First-principles data

derived from HSE06, and from the study of self-trapping (r2SCAN+rVV10, with the carrier's self-interaction removed), with any spin-orbit correction predicts that K2SbAsF10 in P-1 has a calculated bandgap with any SOC correction, minus the depth of the hole polaron level of 1.80 eV.

derived from HSE06, and from the study of self-trapping (r2SCAN+rVV10, with the carrier's self-interaction removed), with any spin-orbit correction gives Rb2C2O4 in Pbam a calculated bandgap with any SOC correction, minus the depth of the hole polaron level of 1.49 eV.